| Compound | Space group | System | Functional | Remark | Result |
|---|---|---|---|---|---|
| MoN2 | P-6m2 | - | r2SCAN+rVV10 | - | volume 9 Å3/atom |
| Hf1 S4 V1 | P2/m | freestanding sheet, 2 layers | PBE+D3(BJ) | - | energy of cleavage 0.5 J m⁻² |
| Mn1 S2 | Pnnm | +4.5% biaxial strain in the (001) plane | RPBE | - | net magnetization 0.0 μ_B/atom |
| As1 Mg3 Sb1 | R-3 | - | r2SCAN meta-GGA | - | calculated Kane energy parameter of the lowest vertical band-to-band transition 0.00 eV; calculated absorption onset relative to the band gap 0.68 eV |
| Al1 As1 B1 N1 | R3m | -2% uniaxial strain along [0001] | PET-OMAD-S+D3(BJ) (machine-learned potential) | - | energy difference ΔE with respect to the unstrained lattice 4.836 meV atom⁻¹; uniaxial stress (tension positive) -6.554 GPa |
| B5 F4 K4 N5 | Pc | - | G₀W₀@r2SCAN | - | calculated minimum direct band gap (G0W0+SOC) 7.12 eV; calculated minimum direct gap minus fundamental gap from G0W0 with spin-orbit coupling 0.02 eV |
| C1 Hg2 O6 Si1 | Pmc2<sub>1</sub> | - | r2SCAN meta-GGA | - | formation energy from the elements -1.4 eV/atom |
| Cr1 F6 Li3 | P-4n2 | - | r2SCAN+U | the magnetic order is undecided | maximum on-site magnetic moment 2.42 μB; net magnetization 0.36 T; E(lowest non-FM order) − E(FM) 0.0 meV per magnetic atom |
| NaAl2Si2 | P-3m1 | - | r2SCAN meta-GGA | - | ρ 2.07 g/cm³; energy relative to competing phases 108 meV atom⁻¹; E<sub>coh</sub> per atom 3.51 eV/atom; DOS at E<sub>F</sub> 0.37 per eV per atom |
| Be1 Cs2 Cu1 F6 | P2<sub>1</sub>/m | - | r2SCAN meta-GGA | - | volume 20 Å3/atom |
| Se1 Te1 W1 | P-3m1 | freestanding sheet, 2 layers | rev-vdW-DF2 | - | energy of cleavage 0.4 J m⁻² |
| B2 Co5 Mg2 Si1 | P4/mbm | - | r2SCAN meta-GGA | - | bulk modulus B 209 GPa |
| Al7 Rh6 | R-3m | - | DFT (PBE) | - | ρ 7.20 g/cm³; energy relative to competing phases 20 meV atom⁻¹; E<sub>coh</sub> per atom 5.49 eV/atom; DOS at E<sub>F</sub> 0.24 per eV per atom |
| B2 Ca1 O8 Si2 | Pnma | - | PBE0 | - | formation energy from the elements -2.9 eV/atom |
| Bi1 Ge1 Sb1 Te4 | - | freestanding sheet, -2% biaxial strain in its plane | WC | - | energy difference ΔE with respect to the unstrained lattice 6.784 meV atom⁻¹; mean in-plane 2D stress (positive = tensile) -2.425 N/m |
| NaCl-type BaTe | - | -1.5% uniaxial strain along [110] | HSEsol | - | calculated band gap E<sub>g</sub> 2.1 eV |